Calculated properties

At the Boltzmann equation in the hybrid HSE06, with Pt's mass set to 55 level, MnPtO₄ (space group P2/m, monoclinic) (temperature: 300, mass of: Pt, mass: 55.0) shows a mean frequency-normalised phonon broadening at 300 K from HSE06 Boltzmann transport with one element's atomic mass artificially changed of 0.84 %, a wave-like tunneling fraction of κL at 300 K from the HSE06 Boltzmann transport equation with one element's atomic mass altered of 0.58 %, a Γ_4ph/Γ_total of heat-carrying modes (300 K, BTE, HSE06, modified mass for one element) of 20.7 % and a Λ50% of κL accumulation (300 K, BTE, HSE06, one element's mass changed) of 66.4 nm.